First-principles data

At the r²SCAN+rVV10 level, HgSnSeTe (R3m) shows a unit cell volume (hexagonal axes, 12 atoms) of 323.2 Å³.

According to r²SCAN+rVV10, tetragonal Cl5Cs2LiTl2 (I-4m2, #119) has a volume of the unit cell of 569.2 Å³, a number of formula units Z of 2 and a volume per atom of 28.46 Å³.

At the PBEsol level, monoclinic Ag2IrMn3 (Pm, #6) shows a volume of the unit cell of 87.07 Å³ and a number of atoms in the cell of 6.

At the PBE level, rhombohedral InO3Sc (R32, #155) shows a unit cell volume (hexagonal axes, Z = 6) of 379.4 Å³.